Task: estimate the PET-OMat-S (machine-learned potential) result for Zn3CdSeS2Te in Cm.
Answer: unit cell volume (16 atoms) 396.5 Å³

Q: What does r2SCAN give for Ba2CrNbO6 in R-3m?
A: The unit cell volume (hexagonal axes, 60 atoms) is 827.4 Å³.

Q: What does HSE06 give for Rb4GaI5 in I4?
A: The unit cell volume (20 atoms) is 983.1 Å³.

Q: What does LDA give for HgZn2Sn in F-43m?
A: The unit cell volume (Z = 4) is 314.2 Å³.